First-principles data

orthorhombic BaAu$_4$Si (space group Cmcm)
functional: r2SCAN
N(E$_F$): 0.29 per eV per atom

rhombohedral La$_2$Ir$_3$Ga (space group R-3m)
functional: r2SCAN
N(E$_F$): 0.39 per eV per atom

tetragonal UNi$_2$Si$_2$ (space group I4/mmm)
functional: r2SCAN
N(E$_F$): 0.56 per eV per atom

rhombohedral SrPt$_2$Zn (space group R-3m)
functional: r2SCAN
N(E$_F$): 0.33 per eV per atom

hexagonal CaInAl (space group P-6m2)
functional: r2SCAN
N(E$_F$): 0.41 per eV per atom

orthorhombic Sc$_5$TiRu$_6$ (space group Cmmm)
functional: r2SCAN
N(E$_F$): 0.71 per eV per atom

hexagonal LiPt$_3$B (space group P-62m)
functional: r2SCAN
N(E$_F$): 0.32 per eV per atom

orthorhombic Sc$_6$Ru$_5$Zn (space group Immm)
functional: r2SCAN
N(E$_F$): 0.49 per eV per atom

monoclinic Y$_5$TiN$_6$ (space group C2/m)
functional: r2SCAN
N(E$_F$): 0.15 per eV per atom

rhombohedral Mg$_2$Co$_3$Sn (space group R-3m)
functional: r2SCAN
N(E$_F$): 0.35 per eV per atom

trigonal CaAgAu$_2$Ga$_2$ (space group P-3m1)
functional: r2SCAN
N(E$_F$): 0.30 per eV per atom

Hg2USe2 (space group C2/m, monoclinic)
functional: r2SCAN+rVV10
N(E$_F$): 0.41 per eV per atom